{"compound": "tin telluride (Sn₃Te₄)", "space_group": "R-3m", "method": "r2SCAN+rVV10", "unit cell volume (hexagonal axes, Z = 3) [Å³]": 670.5, "volume per atom [Å³]": 31.93}
{"compound": "ThNCl", "space_group": "P4/nmm", "method": "r2SCAN+rVV10", "unit cell volume (Z = 2) [Å³]": 115.4}
{"compound": "mercury zinc telluride (Hg₃ZnTe₄)", "space_group": "I-42m", "method": "r2SCAN", "unit cell volume [Å³]": 537.3, "number of formula units Z": 2, "volume per atom [Å³]": 33.58}
{"compound": "AlPbTe", "space_group": "R-3m", "method": "rev-vdW-DF2", "unit cell volume (hexagonal axes, 18 atoms) [Å³]": 582.2, "volume per atom [Å³]": 32.34}